Calculated properties

α-quartz SiO2 [P3221]
functional: r2SCAN
unit cell volume (Z = 3): 113.7 Å³

AuBa2As [R-3m, no. 166]
functional: r2SCAN
unit cell volume (hexagonal axes, 12 atoms): 455.1 Å³